compound, space group, method, average volume per atom [Å^3/atom]
triclinic AlGa2AsSb2, P1, PET-OMAD-S (machine-learned potential), 26.6